Simulation summary

Compound	Space group	Functional	Remark	Electronic thermal conductivity κe at 300 K estimated using the Wiedemann-Franz law [W/(m K)]	Bulk-to-shear modulus ratio	Longitudinal sound velocity vL [km/s]	Transverse acoustic velocity [km/s]	vm [km/s]	Debye temperature (ΘD) [K]	Lower limit of lattice thermal conductivity [W/(m K)]
In2 Rh2 Sn1	P-3m1	r2SCAN	metallic, and in good metals electrons carry most of the heat	66	2.44	4.66	2.40	2.69	299	0.74